DFT results

When Ba2AlSn2 (space group C2/m, monoclinic) is calculated with r²SCAN, the 5p orbital population per Ba atom (occupied states) is 6.0, the occupied Ba 5p band center relative to the Fermi level is -14.08 eV, the 3p orbital population per Al atom (occupied states) is 2.5, the occupied Al 3p band center relative to the Fermi level is -2.89 eV, the 5s orbital population per Sn atom (occupied states) is 1.5 and the occupied Sn 5s band center relative to the Fermi level is -7.31 eV.
When Sc2OSe2 (space group Ibam, orthorhombic) is calculated with r²SCAN, the band-gap shift per unit pressure is -33.4 meV/GPa, the calculated volume deformation potential of the band gap aV is 3.20 eV, the calculated volume deformation potential of the minimum direct band gap is 2.30 eV and the bulk modulus is 95.8 GPa.
We ran GGA-PBEsol on Mg2Zn4S2TeSe3 (space group C2, monoclinic) and found that its εs is 9.
We ran r²SCAN+rVV10 on SnHF3 (space group P21/c, monoclinic) and found that its distance between the nearest hydrogen and fluorine atoms is 0.98 Å and its distance between the nearest tin and fluorine atoms is 2.12 Å.
We ran r²SCAN on CoNi (space group C2/m) and found that its Co 3d PDOS at EF (states/eV/Co atom) is 0.87 and its Ni 3d PDOS at EF (states/eV/Ni atom) is 0.64.
When ZnGa2SiAs4 (space group I-42m, tetragonal) (-2% biaxial strain parallel to (100)) is calculated with OFR2, the energy relative to the unstrained structure is 7.767 meV/atom and the half-trace of the in-plane stress tensor (compression negative) is -2.672 GPa.
When Cu12Al3Ge (space group P4/mmm) is calculated with r²SCAN, the single-crystal elastic constant C11 is 184 GPa, the single-crystal elastic constant C12 is 131 GPa, the single-crystal elastic constant C13 is 136 GPa, the single-crystal elastic constant C33 is 178 GPa, the single-crystal elastic constant C44 is 90.2 GPa and the single-crystal elastic constant C66 is 91.8 GPa.
When the (11-1) face of lutetium niobate (space group P2/c, monoclinic) (terminated by O over 2 O) is calculated with r²SCAN, the surface energy γ is 1.0 J m⁻².
When ZrTi6Bi6 (space group P6/mmm, hexagonal) is calculated with r²SCAN (remark: metallic, and in good metals electrons carry most of the heat), the B/G is 1.70, the speed of longitudinal sound waves is 4.15 km s⁻¹, the shear-wave speed cs is 2.38 km s⁻¹, the average sound velocity is 2.65 km s⁻¹, the θ_Debye is 283 K and the minimum lattice thermal conductivity is 0.64 W/m·K.
We ran evGW@r²SCAN on C10H2F4O2S (space group P-1, triclinic) (external pressure of 4 GPa) and found that its calculated E_gap is 5.9 eV.
We ran HSE on a substitutional chlorine impurity at the oxygen site in hexagonal delafossite copper scandium oxide (remark: further charges may be stable) and found that its (+1/-1) transition level above the valence band is 2.83 eV and its (+1/-1) transition level below the conduction band is 0.84 eV.
We ran r²SCAN+rVV10 on Ba5Bi3F (space group I4/mcm, tetragonal) and found that its bulk elastic modulus is 28 GPa.